Calculated properties

Y5Ir4Ag in P4/mmm by r2SCAN → absorptive part of the interband relative permittivity at 3 eV 7.6, absorptive part of the interband relative permittivity at 5 eV 12
Sc2Ti3Si4 in P21/c, (110) surface by r2SCAN → γ_surf 2.0 J/m2
monoclinic Cu1 La1 Mg1 Se3 in P2_1/m, No. 11 by r2SCAN → r.m.s. amplitude of vibration of lanthanum parallel to the a axis at 298 K 0.097 Å, RMS atomic displacement (La, b axis, 298 K) 0.079 Å, rms vibrational amplitude of lanthanum in the c direction at 298 K 0.095 Å, r.m.s. amplitude of vibration of copper parallel to the a axis at 298 K 0.129 Å, RMS atomic displacement (Cu, b axis, 298 K) 0.115 Å, rms vibrational amplitude of copper in the c direction at 298 K 0.107 Å
CaMgSi in Pnma by HSE06 + SOC → intrinsic Seebeck coefficient at 900 K -29 uV/K
tetragonal Ga2 Pd9 Sb1 in P4/mmm, No. 123 by r2SCAN → partial DOS of Pd 4d states at E_F per eV and Pd atom 0.71, partial DOS of Ga 4s states at E_F per eV and Ga atom 0.18, partial DOS of Ga 4p states at E_F per eV and Ga atom 0.17, partial DOS of Sb 5s states at E_F per eV and Sb atom 0.033, partial DOS of Sb 5p states at E_F per eV and Sb atom 0.23
tetragonal Al1 K1 O4 Si1 in I-4, No. 82, (110) in-plane biaxial strain of +2.4% by HSE06+BSE → lowest direct exciton binding energy 1.100 eV, refractive index at 589 nm including excitonic effects 1.583; vs experiment: unstrained Al1 K1 O4 Si1 (kaliophilite): refractive index 1.532 (at 589 nm, single tabulated index)
rhombohedral Al4 As4 Se1 Zn1 in R3m, No. 160 by r2SCAN → 1D u_rms(Zn) at 298 K 0.111 Å, 1D u_rms(Al) at 298 K 0.091 Å, 1D u_rms(As) at 298 K 0.085 Å, 1D u_rms(Se) at 298 K 0.092 Å
rhombohedral Mg7 Sc6 in R-3m, No. 166 by r2SCAN → per-atom electron population of the occupied Sc(3d) states 1.9, occupied Sc 3d band centre relative to E_F -0.79 eV
monoclinic Al4 Ca5 in C2/m, No. 12, neutral Al vacancy (V_Al) (next to 1 Al), 36-atom supercell by r2SCAN → largest displacement magnitude among host-lattice atoms 0.201 Å
L12 NpGa3 by r2SCAN → energy of the lowest plasmon mode 14.48 eV, negative of the ratio of the real to the imaginary part of the permittivity at 633 nm 0.14, opaque-surface solar absorptance α_sol 36 %, fraction of daylight transmitted by a 10-nm-thick film 13 %, mean ε2 over 800–2500 nm (interband only, no Drude term) 42
triclinic Co2 O6 Sb1 Zn1 in P1, No. 1 by r2SCAN+U → r.m.s. amplitude of vibration of antimony parallel to the a axis at 298 K 0.058 Å, RMS atomic displacement (Sb, b axis, 298 K) 0.057 Å, rms vibrational amplitude of antimony in the c direction at 298 K 0.063 Å, r.m.s. amplitude of vibration of oxygen parallel to the a axis at 298 K 0.075 Å, RMS atomic displacement (O, b axis, 298 K) 0.074 Å, rms vibrational amplitude of oxygen in the c direction at 298 K 0.080 Å
ZnTi4N2S in P-6m2 by r2SCAN → shear modulus G 111 GPa, tensile modulus 271 GPa, Poisson's coefficient ν 0.23, D_calc 5.24 g/cm3, bulk modulus (K) 165 GPa, universal anisotropic index 0.02